tetragonal Ba3YMg4 [P4/mmm]
functional: DFT-r2SCAN
μ0M: 0.006 T
P(EF): -7 %

rhombohedral Cd2MnNpO6 [R-3]
functional: r2SCAN+U
μ0M: 0.53 T